First-principles data

Cu3In (Pmmn) / r2SCAN+rVV10 / plasma frequency along a 8.72 eV / plasma frequency along b 7.71 eV / plasma frequency along c 8.16 eV / highest plasma frequency of any direction 8.72 eV